DFT results

Formula & Space group & System & Theory & Result \\
\hline
Sn$_{6}$Mn$_{6}$Hf & P6/mmm & (0001)-oriented surface, terminated by 2 Sn over Sn and, on the other side, terminated by Sn over 3 Mn & r2SCAN & surface energy averaged over both terminations 0.81 J/m²; half the trace of the mean surface stress tensor (tensile positive) 1.1 N/m \\
Nb3Ga2 & P4/mbm & (100) surface, ending in Nb over Ga and, on the other side, ending in Ga over Nb & r2SCAN & surface energy averaged over both terminations 2.48 J/m²; half the trace of the mean surface stress tensor (tensile positive) 1.6 N/m \\
Ag3PO4 & I-42m & (112) surface, ending in O over Ag3P and, on the other side, ending in 3 O over Ag3P & r2SCAN & surface energy averaged over both terminations 0.43 J/m²; half the trace of the mean surface stress tensor (tensile positive) 1.1 N/m \\
HoCu4Cd & F-43m & (111) surface, ending in half a plane of Cd over Cu and, on the other side, ending in half a plane of Cd over 3 Cu & r2SCAN & surface energy averaged over both terminations 1.57 J/m²; half the trace of the mean surface stress tensor (tensile positive) 1.4 N/m \\
Al$_{2}$HgTe$_{4}$ & I$\bar{4}$ & (001)-oriented surface, terminated by half a layer of Al over 2 Te & r2SCAN+rVV10 & surface energy averaged over both terminations 0.62 J/m²; filled surface-state level above E$_{v}$ 0.98 eV; offset of the empty surface band minimum below the bulk CBM 0.26 eV; half the trace of the mean surface stress tensor (tensile positive) -0.2 N/m \\
Cs$_{2}$In$_{2}$Te$_{6}$O$_{16}$ & P$\bar{1}$ & (012)-oriented surface, terminated by O over half a layer of Te and Cs and, on the other side, terminated by O over half a layer of Te, O, O and O & r2SCAN & surface energy averaged over both terminations 0.36 J/m²; filled surface-state level above E$_{v}$ 0.63 eV; half the trace of the mean surface stress tensor (tensile positive) 0.6 N/m \\
BiPt$_{2}$La$_{4}$ & Cmcm & (010)-oriented surface, terminated by 2 La over La and, on the other side, terminated by La over Bi & r2SCAN & surface energy averaged over both terminations 0.97 J/m²; half the trace of the mean surface stress tensor (tensile positive) -0.3 N/m \\
IrBa$_{6}$O$_{2}$ & C2/c & (110)-oriented surface, terminated by Ba over Ba and, on the other side, terminated by Ba over Ir & r2SCAN+rVV10 & surface energy averaged over both terminations 0.32 J/m²; half the trace of the mean surface stress tensor (tensile positive) 0.3 N/m \\
Ru$_{3}$Ta & P$\bar{6}$m2 & (0001)-oriented surface, terminated by Ru over Ru and Ta and, on the other side, terminated by Ru over Ta & r2SCAN & surface energy averaged over both terminations 2.56 J/m²; half the trace of the mean surface stress tensor (tensile positive) 0.6 N/m \\
MgZnSe2 & Cm & (11-3) surface, ending in MgZnSe2 over MgZnSe2 & r2SCAN+rVV10 & surface energy averaged over both terminations 0.58 J/m²; half the trace of the mean surface stress tensor (tensile positive) 0.2 N/m \\
Bi$_{3}$Sr$_{7}$O$_{2}$ & I4/mmm & (103)-oriented surface, terminated by Bi over Sr and, on the other side, terminated by Sr over SrO & r2SCAN+rVV10 & surface energy averaged over both terminations 0.62 J/m²; half the trace of the mean surface stress tensor (tensile positive) 0.6 N/m \\
Sr2PdZn3Ga4 & P-4m2 & (001) surface, ending in Ga over PdZn and, on the other side, ending in Sr over Zn & r2SCAN & surface energy averaged over both terminations 1.03 J/m²; half the trace of the mean surface stress tensor (tensile positive) 0.7 N/m \\
LaPt2Cu3 & Cmmm & (010) surface, ending in LaCu over Cu and, on the other side, ending in Cu over 2 Pt & r2SCAN & surface energy averaged over both terminations 1.63 J/m²; half the trace of the mean surface stress tensor (tensile positive) 1.3 N/m \\
Mo3CoB3 & Cmcm & (001) surface, ending in Co over MoB and, on the other side, ending in MoB over MoB and MoB & r2SCAN & surface energy averaged over both terminations 3.70 J/m²; half the trace of the mean surface stress tensor (tensile positive) 3.9 N/m \\
SnZn$_{2}$SiAs$_{4}$ & I$\bar{4}$ & (001)-oriented surface, terminated by half a layer of As over ZnSi and, on the other side, terminated by half a layer of As over ZnSn & r2SCAN & surface energy averaged over both terminations 0.88 J/m²; offset of the empty surface band minimum below the bulk CBM 0.22 eV; half the trace of the mean surface stress tensor (tensile positive) 1.0 N/m \\
TiZrGe$_{2}$Te$_{2}$ & P4mm & (001)-oriented surface, terminated by Te over Zr and, on the other side, terminated by Te over Ti & r2SCAN+rVV10 & surface energy averaged over both terminations 0.24 J/m²; cleavage energy per unit area 30.4 meV/Å²; half the trace of the mean surface stress tensor (tensile positive) 0.6 N/m \\
Ga$_{4}$Zn$_{3}$Ca$_{2}$Ge & P$\bar{4}$m2 & (001)-oriented surface, terminated by Zn over 2 Ga and, on the other side, terminated by Ca over Ga & r2SCAN & surface energy averaged over both terminations 1.11 J/m²; half the trace of the mean surface stress tensor (tensile positive) -0.6 N/m \\
RhSrGe$_{3}$ & I4mm & (001)-oriented surface, terminated by Sr over Ge and, on the other side, terminated by Rh over 2 Ge & r2SCAN & surface energy averaged over both terminations 1.19 J/m²; half the trace of the mean surface stress tensor (tensile positive) 0.9 N/m \\